With r2SCAN + spin-orbit coupling, we obtain for FeNi₂Cu [Pmmm, orthorhombic] an orbital magnetic moment of nickel with spins along c of 0.039 μB and an orbital magnetic moment of nickel with spins along the a axis of 0.037 μB.
With r2SCAN + spin-orbit coupling, we obtain for La2ScVO6 [P21/c] a V orbital moment for magnetization along the b axis of -0.037 μB.
Calculations on ScCrRh₆ [P4/mmm, tetragonal] with r2SCAN + spin-orbit coupling yield an orbital magnetic moment of scandium with spins along c of -0.002 μB and an orbital magnetic moment of scandium with spins along the a axis of -0.003 μB.
With r2SCAN + spin-orbit coupling, we obtain for MnPd₂Cu [P4/mmm, tetragonal] an orbital magnetic moment of palladium with spins along c of 0.009 μB.
Calculations on NiPdPtIn [F4̄3m, cubic] with r2SCAN + spin-orbit coupling yield an orbital magnetic moment of palladium with spins along [1 1̄ 1] of 0.011 μB, an orbital magnetic moment of platinum with spins along [1 1̄ 1] of 0.030 μB, an orbital magnetic moment of nickel with spins along [110] of 0.053 μB, an orbital magnetic moment of palladium with spins along [110] of 0.001 μB and an orbital magnetic moment of platinum with spins along [110] of 0.012 μB.
Calculations on Ti₂CrIr₅ [Pbam, orthorhombic] with r2SCAN + spin-orbit coupling yield an orbital magnetic moment of titanium with spins along the a axis of 0.005 μB, an orbital magnetic moment of chromium with spins along the a axis of 0.078 μB, a Ti orbital moment for magnetization along the b axis of 0.004 μB and a Cr orbital moment for magnetization along the b axis of 0.060 μB.
With r2SCAN + spin-orbit coupling, we obtain for YCo₂Sb₂ [I4/mmm, tetragonal] an orbital magnetic moment of cobalt with spins along c of 0.055 μB and an orbital magnetic moment of cobalt with spins along the a axis of 0.037 μB.
Calculations on LaSc2Fe9 [R-3m] with r2SCAN + spin-orbit coupling yield an orbital magnetic moment of lanthanum with spins along c of -0.014 μB, an orbital magnetic moment of scandium with spins along c of -0.004 μB and an orbital magnetic moment of scandium with spins along the a axis of -0.003 μB.
Calculations on Mn₂TiGa [Fm3̄m, cubic] with r2SCAN + spin-orbit coupling yield an orbital magnetic moment of manganese with spins along the a axis of 0.005 μB and an orbital magnetic moment of titanium with spins along the a axis of -0.014 μB.
Calculations on TiV2Al [F-43m] with r2SCAN + spin-orbit coupling yield an orbital magnetic moment of titanium with spins along the a axis of -0.006 μB.
Calculations on Mn₃Pd₃Au₂ [Cmmm, orthorhombic] with r2SCAN + spin-orbit coupling yield an orbital magnetic moment of gold with spins along c of 0.010 μB and an Au orbital moment for magnetization along the b axis of 0.015 μB.
With r2SCAN + spin-orbit coupling, we obtain for MnGaMoO6 [P42nm] an orbital magnetic moment of manganese with spins along c of -0.016 μB, an orbital magnetic moment of molybdenum with spins along c of -0.039 μB, an orbital magnetic moment of manganese with spins along the a axis of -0.018 μB and an orbital magnetic moment of molybdenum with spins along the a axis of -0.030 μB.